Computed values

Within r2SCAN, the (100) surface plane of cubic perovskite O<sub>3</sub>PaRb is found to have a surface ionization energy of 4.27 eV.